| Compound | Symmetry | Functional | Remark | Result |
|---|---|---|---|---|
| Dy4Te3S4 | C2/m | r²SCAN+rVV10 | - | me* at 36° from c 0.14 m₀; me*[010] 2.5 m₀; conduction-band effective mass 36° off the bc-plane normal 4.4 m₀ |
| AgBa6N2 | C2/m | r²SCAN+rVV10 | metallic, and in good metals electrons carry most of the heat | B/G ratio 1.81; longitudinal sound velocity 2.18 km/s; shear wave velocity 1.23 km/s; Debye-averaged speed of sound 1.37 km/s; Debye temperature θD 118 K; glass limit of κ_lat 0.22 W/(m K) |
| AuRhSr4 | P4/mmm | r2SCAN | - | formation energy per atom -0.4 eV atom⁻¹ |
| C6H8CdN10S2 | P21/c | r²SCAN+rVV10 | - | 1s-projected electron count per H site in the occupied bands 0.6; H 1s-band center vs. VBM (occupied states) -7.28 eV; 3p-projected electron count per S site in the occupied bands 4.3; S 3p-band center vs. VBM (occupied states) -1.91 eV |